Simulation summary

With r²SCAN+rVV10, we obtain for ordered CsBeAs₀.₅P₀.₅ [Cm] a cell volume (12 atoms) of 330.8 Å³.
Calculations on barium plutonium vanadium oxide (BaPuV₂O₈) [C2/m] with r²SCAN+U yield a volume of the conventional unit cell of 410.6 Å³, a number of atoms in the cell of 24 and a volume per atom of 17.11 Å³.